DFT results

rev-vdW-DF2 predicts that Ca2SnPCl3 (P4/mmm) has a unit cell volume of 186.0 Å³ and a number of formula units Z of 1.

r2SCAN+rVV10 gives La2MgPtSe5 (P21) a unit cell volume (Z = 8) of 1749 Å³.

DFT-HSE06 gives MgCd3SeTe3 (P3m1) a unit cell volume (8 atoms) of 266.3 Å³.

r2SCAN+D3(BJ)-ATM predicts that In5PAs3Sb (R3m) has a unit cell volume (hexagonal axes) of 866.6 Å³ and a number of atoms in the cell of 30.

rVV10 gives C16H2Br2F10N4 (P-1) a unit cell volume (34 atoms) of 411.4 Å³.

DFT-HSE06 gives Ag4IrCu (I422) a unit cell volume (12 atoms) of 206.2 Å³.

DFT-HSE06 predicts that Cd2Si2P3As (C2) has a unit cell volume of 350.2 Å³ and a number of atoms in the cell of 16.

DFT-PBEsol gives Cs2SiH6 (Fm-3m) a unit cell volume (36 atoms) of 581.9 Å³ and a volume per atom of 16.16 Å³.

DFT-r2SCAN predicts that Sr3Ag4Sn4 (Immm) has a unit cell volume of 579.5 Å³ and a number of formula units Z of 2.

rev-vdW-DF2 gives 1T-NbSe2 a unit cell volume of 64.62 Å³ and a number of formula units Z of 1.

DFT-HSE06 gives TaNbGe (P-62m) a unit cell volume (Z = 3) of 151.7 Å³ and a volume per atom of 16.85 Å³.

DFT-PBEsol gives Nb3Ru (Cmcm) a unit cell volume (16 atoms) of 261.6 Å³ and a volume per atom of 16.35 Å³.